Computed values

crystal; symmetry; theory; result
La2Cu6P3; P-62m; DFT-r2SCAN; "mean Bader effective charge Q_B of La 1.55 e; mean Bader effective charge Q_B of Cu 0.03 e; mean Bader effective charge Q_B of P -1.09 e"
La4Bi2TeSe; P2/m; r²SCAN+rVV10; "mean Bader effective charge Q_B of La 1.54 e; mean Bader effective charge Q_B of Bi -1.61 e; mean Bader effective charge Q_B of Te -1.44 e; mean Bader effective charge Q_B of Se -1.49 e"
TiAs (titanium arsenide); P63/mmc, No. 194; DFT-r2SCAN; "mean Bader effective charge Q_B of Ti 1.45 e; mean Bader effective charge Q_B of As -1.45 e"
Ti4Al2CN; P-3m1; DFT-r2SCAN; "mean Bader effective charge Q_B of Ti 1.41 e; mean Bader effective charge Q_B of Al -0.84 e; mean Bader effective charge Q_B of C -2.04 e; mean Bader effective charge Q_B of N -1.90 e"
W2Al3Ge; P1, No. 1; DFT-r2SCAN; "mean Bader effective charge Q_B of W -1.89 e; mean Bader effective charge Q_B of Al 1.55 e; mean Bader effective charge Q_B of Ge -0.85 e"
Hf5TiFe6; Immm, No. 71; DFT-r2SCAN; "mean Bader effective charge Q_B of Hf 1.29 e; mean Bader effective charge Q_B of Ti 1.31 e; mean Bader effective charge Q_B of Fe -1.29 e"
Cu2Au5In; I4/mmm, No. 139; DFT-r2SCAN; "mean Bader effective charge Q_B of Cu 0.33 e; mean Bader effective charge Q_B of Au -0.29 e; mean Bader effective charge Q_B of In 0.78 e"
C22H16F6N4O8S2U; P-1, No. 2; r²SCAN+rVV10; mean Bader effective charge Q_B of F -0.67 e